Al₅Ag₃S₉ (space group P1)
functional: r2SCAN
conventional cell volume (34 atoms): 731.3 Å³

ReMo (space group Pm-3m)
functional: PBE
conventional cell volume (Z = 1): 30.82 Å³

Au₅Rb (space group P6/mmm)
functional: LDA
conventional cell volume (6 atoms): 123.4 Å³
volume per atom: 20.57 Å³

Sn₂Ni₂NbLa (space group Pmn2₁)
functional: r2SCAN
conventional cell volume (12 atoms): 251.2 Å³
volume per atom: 20.93 Å³

IrRuNi6Si8 (space group Pm)
functional: MACE-MPA-0 (machine-learned potential)
conventional cell volume: 202.7 Å³
number of formula units Z: 1

Pt₈Nb (space group I4/mmm)
functional: GFN1-xTB (tight binding)
conventional cell volume: 304.3 Å³
number of atoms in the cell: 18

GaFe₂B₂ (space group Cmmm)
functional: r2SCAN
conventional cell volume: 91.40 Å³
number of atoms in the cell: 10
volume per atom: 9.140 Å³

AlPtLuLi (space group F-43m)
functional: r2SCAN
conventional cell volume (16 atoms): 271.5 Å³

Mn₄Pr₂Si₃Ge (space group Amm2)
functional: PBEsol
conventional cell volume: 314.8 Å³
number of formula units Z: 2

KCr3S5 (space group C2/m)
functional: r2SCAN
conventional cell volume (Z = 4): 701.6 Å³

TaHf₂VSi₄ (space group Pmmm)
functional: PBEsol
conventional cell volume (Z = 1): 123.8 Å³

CuMn₇P₁₂O₄₈ (space group P1)
functional: r²SCAN+U
conventional cell volume (68 atoms): 773.2 Å³